Simulation summary

| formula | symmetry | system | functional | remark | result |
|---|---|---|---|---|---|
| Fe2 Ge1 Mn2 Si1 V2 | P-4m2 | - | r²SCAN | - | V-3d N(E_F) per eV per V atom 0.093; Mn-3d N(E_F) per eV per Mn atom 0.071; Fe-3d N(E_F) per eV per Fe atom 0.071; Ge-4s N(E_F) per eV per Ge atom 0.00; Ge-4p N(E_F) per eV per Ge atom 0.002; Si-3p N(E_F) per eV per Si atom 0.003 |
| cubic Laves phase UAl2 | - | +0.8% strain applied along the [001] axis | PET-OMat-S (machine-learned potential) | without LO-TO splitting | highest Γ-point phonon frequency 420 cm-1 |
| Br1 Cl3 Cs2 I2 Sn1 | Fmm2 | - | HSE | - | enthalpy of formation -1.40 eV per atom |
| V2WSiGe5 | P1 | -1.2% uniaxial strain along [010] | r²SCAN | - | maximum first-shell V–neighbour separation r_max 2.799 Å; mean transverse strain ε_trans 0.218 % |
| Sr2GaIrO6 | C2/m | - | r2SCAN, with independent particles | - | extinction coefficient k of the film at 365 nm 0.49; n (film, λ = 365 nm) 1.88 |
| AgCrSnSe4 | Imma | at 300 K | r²SCAN | - | lattice contribution to the thermal conductivity 3.0 W/(m K); phonon thermal conductivity of the isotopically pure crystal 3.0 W/(m K); lattice thermal conductivity of a polycrystal with 100 nm grains 1.7 W/(m K); lattice component of thermal diffusivity 1.8 mm²/s; C_V/V 1.65 MJ/(m³ K); heat-capacity-weighted phonon–phonon linewidth in per cent of frequency 1.9 |
| Co2 Li5 Mn1 O8 | P1 | - | r2SCAN+U | - | energy above the convex hull 10 meV/atom; mass density 4.34 g/cc |
| Ag1 Bi1 Se4 Sn1 | Imma | - | r2SCAN+rVV10 | - | real part ε_1 of the complex permittivity for 633 nm light 12; ε_2 at 633 nm 2.6 |
| chalcopyrite LiInTe2 | I-42d | - | r2SCAN+rVV10 | - | incompressibility 28 GPa |
| Cd2 O3 Zn1 | Imm2 | point defect Cd(i) | r2SCAN with HSE06 band edges | further charges may be stable | double donor level (+/2+) above E_v 1.22 eV; double donor level (+/2+) below E_c 0.04 eV; donor level (0/+) above E_v 1.25 eV; donor level (0/+) below E_c 0.01 eV |
| Cu2 Mg1 Sn1 Te4 | I-42m | point defect F(Te), in the growth limit that most favours this defect | r2SCAN+rVV10 with HSE06 band edges | further charges may be stable | formation energy in the +1 charge state with the Fermi level at the valence band maximum 2.09 eV; formation energy in the 0 charge state with the Fermi level at the valence band maximum 2.51 eV; formation energy in the -1 charge state with the Fermi level at the valence band maximum 2.78 eV |
| O29 W10 | P2/m | - | HSE | doubtful: the cell isn't fully relaxed | near-Fermi-level density of states (DOS, window half-width ≈ 0.4 eV) 0.087 states/eV per atom |
| Ag2ZnSiS4 | Pmn21 | P on Si's site | r2SCAN with HSE06 band edges | - | full width at half maximum of the emission band at 300 K for hole capture at charge -1 0.50 eV |
| In6 O12 Te1 | R-3 | free holes | HSE06 with spin–orbit coupling | The holes are so heavy that they may hop rather than move in bands, which the calculation assumes | maximum power factor divided by relaxation time at 300 K 9.8 ×10¹⁰ W/(m K² s); maximum power factor divided by relaxation time at 600 K 14 ×10¹⁰ W/(m K² s); maximum power factor divided by relaxation time at 900 K 17 ×10¹⁰ W/(m K² s) |
| Ga32 O47 S1 | C2 | - | B3LYP | - | theoretical band gap including spin-orbit coupling 3.81 eV; mass density 6.22 g/cc; energy above the lowest-energy combination of other phases 93 meV/atom |
| Ba2 Ge3 Mg1 Pt4 | P-4m2 | - | r²SCAN | - | enthalpy of formation -0.82 eV per atom |
| La2Rh4SnP3 | P-4m2 | - | r²SCAN | - | EFG tensor eigenvalue V_zz for La 6.40 ×10²¹ V/m²; asymmetry parameter of the electric field gradient at La 0.96; magnitude of the La quadrupole coupling constant 31.9 MHz; highest La NQR frequency 6.16 MHz; EFG tensor eigenvalue V_zz for Sn -21.8 ×10²¹ V/m²; asymmetry parameter of the electric field gradient at Sn 0.00 |
| LaScIrO6 | P-31c | - | r2SCAN shifted to the HSE06 gap | - | theoretical offset of the absorption onset above the band gap 0.19 eV; threshold energy for direct absorption of 10 per micrometer 2.30 eV; direct-transition absorption coefficient α(589 nm) 0.047 per μm; photovoltaic efficiency limit of a 0.5 μm film from direct optical transitions 17.1 % |
| Cu1 Ni1 Rh2 | Pmm2 | - | r²SCAN | - | average nickel spin moment with its induced spin polarisation included 0.78 Bohr magnetons |
| Ba2 Sb1 | I4/mmm | -1.5% strain applied along the [110] axis | PET-OMat-S (machine-learned potential) | - | cell volume per atom 43.9 Å3/atom |
| F9 K5 O4 U2 | C2/c | - | r²SCAN | - | cell volume per atom 17.0 Å3/atom |
| Hf2TeS6 | C2/m | - | r2SCAN+rVV10 | - | in-plane electron mass 0.48 mₑ; conduction-band density-of-states effective mass 1.6 mₑ; effective density of states for electrons at T = 300 K 5e+19 per cm³; CB1–CB2 separation 0.46 eV; hole effective mass m_h* 1.2 mₑ; intralayer hole effective mass 1.0 mₑ |
| Cs1 Er1 S2 | R-3m | - | r2SCAN+rVV10 | - | Cs c-axis RMS displacement at 298 K 0.111 Å; root-mean-square displacement of cesium perpendicular to the c axis at 298 K 0.127 Å; Er c-axis RMS displacement at 298 K 0.089 Å; root-mean-square displacement of erbium perpendicular to the c axis at 298 K 0.082 Å; S c-axis RMS displacement at 298 K 0.090 Å; root-mean-square displacement of sulfur perpendicular to the c axis at 298 K 0.090 Å |
| cubic BaFeO3 | - | point defect Mn(Fe), 1 out of 7 | GGA-PBEsol | - | near-Fermi-level density of states (DOS, window half-width ≈ 0.4 eV) 0.275 states/eV per atom; spin polarisation near the Fermi level 2.71 %; net μ_spin per cell 24.5 Bohr magnetons; maximum atom-resolved spin moment 2.770 Bohr magnetons |